SrEuTi2O6 [Fm-3m] | SCAN | volume of the conventional unit cell 476.2 Å³ | number of formula units Z 4
Tl2Sn2S5 [C2/c] | r2SCAN+rVV10 | unit cell volume (Z = 4) 934.6 Å³
CdInGaGeN4 [Pc] | r2SCANh | conventional cell volume 209.6 Å³ | number of atoms in the cell 16
ErTeI [Pmmn] | rev-vdW-DF2 | volume of the conventional unit cell 221.0 Å³ | number of atoms in the cell 6
cuprite Cu2O | LDA | cell volume (Z = 2) 73.06 Å³
AuGa [P-6m2] | r²SCAN | unit cell volume 38.03 Å³ | number of atoms in the cell 2 | volume per atom 19.02 Å³
TlCu2HgBr6 [R-3] | r2SCAN+rVV10 | volume of the conventional unit cell (hexagonal axes, 30 atoms) 888.9 Å³
Ba4O(O2)3 [C2/m] | r²SCAN | cell volume 390.3 Å³ | number of atoms in the cell 22
Lu4O4H3F [Pm] | SevenNet-l3i5 (machine-learned potential) | cell volume V 143.9 Å³ | number of formula units Z 1
La6Ag5Al [Cmmm] | r²SCAN | unit cell volume 668.2 Å³ | number of formula units Z 2
AcHf2N3 [P-3m1] | r²SCAN | unit-cell volume (Z = 1) 84.18 Å³ | volume per atom 14.03 Å³
Ca2YPaN4 [P2/m] | r²SCAN | cell volume V (Z = 1) 121.6 Å³
NiO [Fm-3m] | revTPSS | unit-cell volume 71.84 Å³ | number of atoms in the cell 8
Pd5PtGeSi2 [Amm2] | r²SCAN | unit-cell volume 264.3 Å³ | number of formula units Z 2 | volume per atom 14.68 Å³
Cs2CO3 [P2_1/c] | PET-OMATPES (a learned potential that was trained on r2SCAN), at its own relaxed structure and not DFT's | unit cell volume 505.2 Å³ | number of formula units Z 4
WPd12Ga3 [P4/mmm] | r²SCAN | unit-cell volume 235.8 Å³ | number of formula units Z 1
Mo3Pt12Al [P4/mmm] | PET-OMat-S (machine-learned potential) | unit cell volume 247.5 Å³ | number of atoms in the cell 16 | volume per atom 15.47 Å³
LiH2N [P42/ncm] | MACE-MPA-0+D3(BJ) (machine-learned potential) | volume of the unit cell (Z = 4) 117.9 Å³
YbTa2O6 [P-31m] | r²SCAN | unit cell volume (Z = 1) 117.9 Å³
RbNaTa2O6 [P4/mmm] | r²SCAN | unit cell volume (10 atoms) 126.8 Å³
Bi2Te2S [C2/m] | HSE06+D3(BJ) | conventional cell volume 294.9 Å³ | number of formula units Z 2 | volume per atom 29.49 Å³
HgZnSeTe [R3m] | Stillinger-Weber (force field) | conventional cell volume (hexagonal axes) 338.7 Å³ | number of atoms in the cell 12
ScAgGe [P-62m] | PBEsol | conventional cell volume (9 atoms) 160.5 Å³
β-Sn3N4 [P63/m] | PBE | unit cell volume 240.2 Å³ | number of formula units Z 2
CoNiGe4 [R-3m] | PBEsol | unit cell volume (hexagonal axes) 266.2 Å³ | number of formula units Z 3
K2S2O5 [P2_1/m] | PET-MAD-S 1.6+D3(BJ) (machine-learned potential) | cell volume V (18 atoms) 305.6 Å³ | volume per atom 16.98 Å³
perovskite KZnF3 [Pm-3m] | PBEsol | unit-cell volume 66.40 Å³ | number of formula units Z 1
WSI [F-43m] | HSE06+D3 | unit cell volume 1046 Å³ | number of atoms in the cell 48 | volume per atom 21.79 Å³
BaAg2Zn [R-3m] | r²SCAN | unit-cell volume (hexagonal axes, 12 atoms) 316.3 Å³ | volume per atom 26.36 Å³
Mg2SSe [P-4m2] | CHGNet 0.3.0 (machine-learned potential) | volume of the unit cell 100.5 Å³ | number of formula units Z 1 | volume per atom 25.11 Å³
Sc3B5N8 [C2] | PET-OMat-S (machine-learned potential) | unit cell volume 327.5 Å³ | number of formula units Z 2
MoS2 [P63/mmc] | HSE06+D3 | unit cell volume (Z = 2) 99.78 Å³